Calculated properties

We ran r2SCAN on the (2-1-13) surface plane of rhombohedral Ti3ON (R-3, rhombohedral) and found that its E_vac − EF is 3.8 eV. When the (100) surface plane of tetragonal PtRuHfSi2 (I-4m2, tetragonal) (thickness t = 3.9 Å) is calculated with LDA, the E_vac − EF is 4.9 eV. We ran r2SCAN on the (111) surface of TiNb4 (Fmmm) (ending in Nb over Nb and Ti) and found that its E_vac − EF is 3.9 eV. When the (011) surface of YFe6Ga6 (Immm) (ending in half a plane of Fe over 2 Ga) is calculated with r2SCAN, the E_vac − EF is 4.2 eV.